In2Te (Cmcm) (+2% (100) biaxial strain, out-of-plane dimension fixed) was studied in r2SCAN meta-GGA, where its wavenumber of the lowest-lying optical phonon at the Brillouin zone centre (negative if imaginary) equals 15.72 cm⁻¹.

Within r2SCAN+rVV10, amorphous Hf0.62Si0.38O1.06N0.62 (remark: a learned potential made the glass) is found to have a high-frequency dielectric constant ε∞ of 4.44 and a static relative permittivity of 16.0.

Within r2SCAN meta-GGA, AuC4CuRb2 (Pmmm) (P = 1 GPa) (remark: without LO-TO splitting) is found to have a top zone-centre optical mode of 2048 cm⁻¹.

AsLaPd2Sb (P4/nmm) was studied in AM05 (remark: doubtful: it includes the strain energy of another functional's geometry), where its heat of formation equals -0.96 eV/atom.

Within r2SCAN meta-GGA, BaCrN3 (P21/m) is found to have a shear modulus G of 47.1 GPa, a Young's modulus of elasticity of 120 GPa, a transverse contraction ratio of 0.27, a density ρ of 5.12 g/cm³, an inverse volume compressibility of 86.6 GPa and an A^U of 0.49.

Within r2SCAN+U, Y3Fe2Al3O12 (Ia-3d) is found to have an average QTAIM charge of Y of 2.27 e, an average QTAIM charge of Fe of 1.97 e, an average QTAIM charge of Al of 2.55 e and an average QTAIM charge of O of -1.53 e.

AuPt2 (P-3m1) was studied in r2SCAN meta-GGA, where its platinum 5d density of states at the Fermi energy per eV per platinum atom equals 1.51 and its gold 5d density of states at the Fermi energy per eV per gold atom equals 0.28.

Within HSE06 + spin-orbit coupling, conduction-band electrons in Ga2O5Ti (P21) is found to have a Seebeck coefficient (1e+18 cm⁻³ doping, 300 K) of -599 uV/K, a Seebeck coefficient (1e+19 cm⁻³ doping, 300 K) of -401 uV/K, a Seebeck coefficient (1e+20 cm⁻³ doping, 300 K) of -211 uV/K and a Seebeck coefficient (1e+21 cm⁻³ doping, 300 K) of -62 uV/K.

Within r2SCAN meta-GGA, CuC2N8·H2O (C2/c) is found to have an average QTAIM charge of Cu of 1.20 e, an average QTAIM charge of C of 1.09 e, an average QTAIM charge of O of -1.21 e, an average QTAIM charge of N of -0.42 e and an average QTAIM charge of H of 0.62 e.

The (10-11) face of C36 HfZn2 (P63/mmc) (Zn-terminated, with HfZn2 beneath) was studied in r2SCAN meta-GGA, where its work function φ equals 4.32 eV.

Pd2Sc3Si4 (C2/m) was studied in r2SCAN meta-GGA, where its shear modulus G equals 59.6 GPa, its Young's modulus of elasticity equals 154 GPa, its transverse contraction ratio equals 0.29, its density ρ equals 5.05 g/cm³, its inverse volume compressibility equals 123 GPa and its A^U equals 1.1.

AuGaSb (P-1) was studied in r2SCAN meta-GGA, where its average volume per atom equals 22.7 Å^3/atom.